Within DFT (r2SCAN), orthorhombic Lu3GaSe2 (Immm, No. 71) is found to have a resistivity at 300 K of a square wire 8 nm wide in r2SCAN of 46.0 μΩ cm.